Calculated properties

## ordered Cd<sub>0.25</sub>Hg<sub>0.75</sub>S<sub>0.25</sub>Se<sub>0.75</sub> (space group Pm)
r2SCAN-L results
cell volume (8 atoms): 233.8 Å³

## TaLaPb<sub>2</sub>O<sub>6</sub> (space group C2/m)
SevenNet-0 (machine-learned potential) results
unit cell volume: 318.4 Å³
number of formula units Z: 2

## Cu<sub>3</sub>K<sub>2</sub>CsAs<sub>2</sub> (space group R-3m)
r2SCAN+rVV10 results
unit-cell volume (hexagonal axes): 605.8 Å³
number of atoms in the cell: 24

## Li2InSbSe4 (space group I-4m2)
MACE-MPA-0 (machine-learned potential) results
cell volume V (16 atoms): 363.4 Å³

## Sr4P2Te (space group Fd-3m)
r2SCAN+rVV10 results
cell volume V (56 atoms): 2200 Å³

## NaSbN2 (space group R-3m)
PET-OMat-S (machine-learned potential) results
volume of the unit cell (hexagonal axes): 154.7 Å³
number of atoms in the cell: 12

## FeMn<sub>3</sub>P<sub>4</sub> (space group Pm)
r2SCAN results
volume of the conventional unit cell: 96.48 Å³
number of atoms in the cell: 8
volume per atom: 12.06 Å³

## MgMnGe (space group I4mm)
PBEsol results
unit cell volume: 88.69 Å³
number of formula units Z: 2